Simulation summary

| Compound | Space group | System | Functional | r2SCAN E_ads(H2O, molecular) [eV] |
|---|---|---|---|---|
| tantalum gold carbide (Ta3Au2C2) | P-3m1 | (0001) surface plane | r²SCAN | -0.30 |